Computed values

[an independent-particle absorption spectrum (r2SCAN, shifted to HSE06's gap)] TiPo3O8 (space group Ia-3), gap: HSE06, wavelength: 589, thickness: 500: calculated height of the onset of absorption above the band gap = 0.05 eV, refractive index at 589 nm = 2.46, birefringence at 589 nm = 0.000